Q: What does DFT-r2SCAN give for Rh5Ni3 in Cmmm?
A: The net magnetic moment is 5.94 μB/formula unit.

Q: What does r2SCAN+rVV10 give for Tl2TeCl6 in R-3, rhombohedral?
A: The net magnetic moment is 0.00 μB per formula unit.